BaCaAl₄O₈ (Imm2, No. 44) | r2SCAN | principal EFG component V_zz at the Ba site: -11.3 ×10²¹ V/m² | electric field gradient asymmetry η at the barium nucleus: 0.13 | Ba quadrupolar coupling magnitude: 64.3 MHz | max. NQR freq. (Ba): 32.3 MHz | principal EFG component V_zz at the Ca site: -2.80 ×10²¹ V/m² | electric field gradient asymmetry η at the calcium nucleus: 0.34
Y₃ZrIr₈ (R3m, No. 160) | r2SCAN | principal EFG component V_zz at the Zr site: -0.30 ×10²¹ V/m² | electric field gradient asymmetry η at the zirconium nucleus: 0.00 | Zr quadrupolar coupling magnitude: 1.28 MHz | max. NQR freq. (Zr): 0.383 MHz
Ti₂PS₂ (R3̄m, No. 166) | r2SCAN+rVV10 | principal EFG component V_zz at the S site: -0.91 ×10²¹ V/m² | electric field gradient asymmetry η at the sulfur nucleus: 0.00 | S quadrupolar coupling magnitude: 1.52 MHz | max. NQR freq. (S): 0.762 MHz
CuS₂F (C222₁, No. 20) | r2SCAN+rVV10 | principal EFG component V_zz at the Cu site: -1.05 ×10²¹ V/m² | electric field gradient asymmetry η at the copper nucleus: 0.53 | Cu quadrupolar coupling magnitude: 5.57 MHz | max. NQR freq. (Cu): 2.92 MHz | principal EFG component V_zz at the S site: 11.6 ×10²¹ V/m² | electric field gradient asymmetry η at the sulfur nucleus: 0.42
ScRh₃Ga₂ (P3̄m1, No. 164) | r2SCAN | principal EFG component V_zz at the Sc site: 0.24 ×10²¹ V/m² | electric field gradient asymmetry η at the scandium nucleus: 0.00 | Sc quadrupolar coupling magnitude: 1.29 MHz | max. NQR freq. (Sc): 0.276 MHz | principal EFG component V_zz at the Ga site: 0.22 ×10²¹ V/m² | electric field gradient asymmetry η at the gallium nucleus: 0.00
Cs₄AcU₃Se₈ (R3̄m, No. 166) | r2SCAN+rVV10 | principal EFG component V_zz at the Ac site: 12.8 ×10²¹ V/m² | electric field gradient asymmetry η at the actinium nucleus: 0.00
BaAs₃ (C2/m, No. 12) | r2SCAN+rVV10 | principal EFG component V_zz at the Ba site: -4.20 ×10²¹ V/m² | electric field gradient asymmetry η at the barium nucleus: 0.67 | Ba quadrupolar coupling magnitude: 24.0 MHz | max. NQR freq. (Ba): 12.9 MHz
Tl₃V₂Br₉ (P6₃/mmc, No. 194) | r2SCAN+U+rVV10 | principal EFG component V_zz at the V site: 7.09 ×10²¹ V/m² | electric field gradient asymmetry η at the vanadium nucleus: 0.00 | V quadrupolar coupling magnitude: 8.91 MHz | max. NQR freq. (V): 1.91 MHz
Nb2NiAu (P4/mmm) | r2SCAN | principal EFG component V_zz at the Nb site: -1.73 ×10²¹ V/m² | Nb quadrupolar coupling magnitude: 13.4 MHz | max. NQR freq. (Nb): 2.17 MHz | principal EFG component V_zz at the Ni site: -2.90 ×10²¹ V/m² | electric field gradient asymmetry η at the nickel nucleus: 0.00
KCeIn2Br6 (R3) | r2SCAN+U | principal EFG component V_zz at the K site: 0.73 ×10²¹ V/m² | electric field gradient asymmetry η at the potassium nucleus: 0.00 | K quadrupolar coupling magnitude: 1.06 MHz | max. NQR freq. (K): 0.530 MHz
Ca₂RhIr₂ (Immm, No. 71) | r2SCAN | principal EFG component V_zz at the Ca site: -2.87 ×10²¹ V/m² | electric field gradient asymmetry η at the calcium nucleus: 0.16 | Ca quadrupolar coupling magnitude: 2.83 MHz | max. NQR freq. (Ca): 0.605 MHz | principal EFG component V_zz at the Rh site: 5.87 ×10²¹ V/m²
Mn₅Ge₂ (Ibam, No. 72) | r2SCAN | principal EFG component V_zz at the Ge site: -1.83 ×10²¹ V/m² | electric field gradient asymmetry η at the germanium nucleus: 0.52 | Ge quadrupolar coupling magnitude: 8.67 MHz | max. NQR freq. (Ge): 1.41 MHz